Computed values

r2SCAN gives intermetallic Ca2ZnGa2 (space group #63) a net magnetic moment of 0.00 μB per formula unit.
r2SCAN gives CoIr5 (space group Cmmm) a net magnetic moment of 0.00 μB per formula unit.
r2SCAN predicts that Rb2Li2SnO4 (space group C2/m) has a net magnetic moment of 0.00 μB per formula unit.
r2SCAN predicts that IrO2Cl (space group Cmcm) (remark: the magnetic order is undecided) has a net magnetic moment of 0.27 μB per formula unit.
r2SCAN gives LiZn2InS4 (lithium zinc indium sulfide) (space group #121) a net magnetic moment of 0.00 μB per formula unit.
r2SCAN gives alpha-Li3BN2 a net magnetic moment of 0.00 μB per formula unit.
r2SCAN predicts that CuTa2Te4 (copper tantalum telluride) (space group #6) has a net magnetic moment of 0.00 μB per formula unit.
r2SCAN predicts that MnPd6Sb (space group P4/mmm) has a net magnetic moment of 0.00 μB per formula unit.